Calculated properties

* RbNa2Pd3P2 (rubidium sodium palladium phosphide) [R-3m], (0001) surface plane: DFT-r2SCAN (remark: on (0001), S nearest to Na and Rb, H to P) r2SCAN activation energy for dissociation of adsorbed H2S 0.04 eV, TS energy for H2S bond scission calculated with the r2SCAN meta-GGA -0.51 eV